r2SCAN run on Rh3Te2 in Cmcm, #63 finished: unit cell volume = 360.6 Å³, number of formula units Z = 4
HSE06 run on Sn16ZnCa7O40 in Fmm2, #42 finished: unit cell volume (256 atoms) = 3592 Å³
r2SCAN run on AuCu4Mn in F-43m, #216 finished: volume of the unit cell = 317.0 Å³, number of formula units Z = 4, volume per atom = 13.21 Å³
r2SCAN run on Ca3Si2O7 in P21/c finished: cell volume = 642.2 Å³, number of formula units Z = 4
PBEsol run on KNi2In9 in P6/mmm finished: conventional cell volume (12 atoms) = 281.8 Å³, volume per atom = 23.48 Å³
HSE06+D3 run on CrCaO4 in I41/amd, #141 finished: unit cell volume (24 atoms) = 320.4 Å³, volume per atom = 13.35 Å³
MACE-MPA-0 (machine-learned potential) run on NbO in Pm-3m, #221 finished: volume of the conventional unit cell (Z = 3) = 76.71 Å³
PET-MAD-S 1.6 (machine-learned potential) run on SnCdAu2S3Se in Cm, #8 finished: cell volume (16 atoms) = 396.0 Å³, volume per atom = 24.75 Å³
LDA run on Cd2BaP2 in P-3m1, #164 finished: volume of the unit cell (Z = 1) = 120.3 Å³
r2SCAN run on Pb3Ge3S2Se2Te2 in Cm, #8 finished: unit cell volume (Z = 2) = 675.9 Å³
r2SCAN run on CoSrN in P42/mmc, #131 finished: volume of the conventional unit cell = 101.3 Å³, number of atoms in the cell = 6
vdW-DF-C09 run on rock salt TlCl finished: unit cell volume (Z = 4) = 255.1 Å³, volume per atom = 31.89 Å³
r2SCAN+rVV10 run on MoFeO4Cl in P4/nmm, #129 finished: unit-cell volume = 232.2 Å³, number of formula units Z = 2
PET-OMat-S+D3(BJ) (machine-learned potential) run on B1 LiF finished: unit cell volume = 63.52 Å³, number of formula units Z = 4
vdW-DF run on Ca2ScNbO6 in P4/mmm finished: cell volume (10 atoms) = 134.3 Å³
PET-OMAD-S (machine-learned potential) run on ordered Ga0.75Al0.25Sb in P-4m2, #115 finished: volume of the unit cell (8 atoms) = 229.4 Å³